Calculated properties

SCAN+rVV10 gives cubic MgHfF6 (Fm-3m) a volume of 15.2 Å³ per atom.
r²SCAN+rVV10 predicts that Al2TeSe4 (I4/m) has a nearest neighbours (Al–Se) of 2.41 Å and a nearest neighbours (Te–Se) of 2.83 Å.
r2SCAN predicts that yttrium replacing barium (YBa) (site 3 of 4) in monoclinic Ba7In3O2 (P2/m) (1 of 14 replaced) has a density of states within about 0.4 eV of the Fermi level of 0.460 states/eV per atom.
r2SCAN predicts that tetragonal CrPt2Cu (P4/mmm) has a field gradient Vzz (Cu) of -1.17 ×10²¹ V/m², a field gradient's asymmetry (Cu) of 0.00, a quadrupole coupling size (Cu) of 6.24 MHz and a highest NQR line (Cu) of 3.12 MHz.